[vdW-DF2] Be3Mn4Si3O12S (space group P-43n): lattice constant a = 8.395 Å; vs lab value: a = 8.291 Å (helvite)
[r2SCAN with HSE06 band edges] CdSbS₂Cl (space group No. 62), Fe dopant on a Sb site, in the growth that favours it most (remark: further charges may be stable): E_form at the VBM (q = +2) = 0.68 eV, E_form at the VBM (q = +1) = 0.87 eV, E_form at the VBM (q = 0) = 1.09 eV, E_form at the VBM (q = -1) = 2.36 eV, E_form at the VBM (q = -2) = 4.93 eV
[r2SCAN+U] FrNiPdF₅ (space group No. 74): absolute local spin moment on Ni including SOC = 1.74 μ_B
[r²SCAN] B-type erbium monosilicate: root mean square displacement (RMSD) of O along the crystallographic a axis at 298 K = 0.087 Å, O rms displacement from equilibrium along b, ⟨u_b²⟩^(1/2), at 298 K = 0.087 Å, square root of the c-axis mean-square displacement (MSD) of O at 298 K = 0.090 Å
[r²SCAN] Ni3P-type Ta₃Ge, +3% biaxial strain in the (001) plane, other dimensions held: calculated band gap = 0.00 eV; vs lab value: unstrained Ta3Ge (A15 (Cr3Si type), Pm-3n): band gap 0 eV (a metal, no gap)
[r2SCAN+rVV10] amorphous 46.8HfO₂·21.3La₂O₃·20.6Al₂O₃·11.3SiO₂ (remark: a learned potential made the glass): material density = 6.240 g/cm^3, Young's modulus (Y) = 106.349 GPa, average cation coordination number = 5.758, avg. bond length = 2.166 Å, formation energy E_f = -3.553 eV atom⁻¹
[r²SCAN] VPd₁₂Au₃ (space group No. 123): mean Bader charge on vanadium atoms = 1.33 e, mean Bader charge on palladium atoms = -0.07 e, mean Bader charge on gold atoms = -0.17 e
[AM05] MgSc₂Fe (space group No. 123), -2% biaxial strain in the (001) plane: volume = 18.7 Å³/atom